Computed values

Task: estimate the MS2 result for antifluorite K2ReCl6 (space group Fm-3m) (remark: not the ground state).
Answer: total spin moment 3.00 μB per formula unit

Task: estimate the r2SCAN+rVV10 result for Tl2CdTe2 (space group R-3m).
Answer: magnetic moment 0.00 μB/formula unit